Simulation summary

Al3BP4 (Cc) | GGA-PBEsol | volume of the conventional unit cell (32 atoms) 574.6 Å³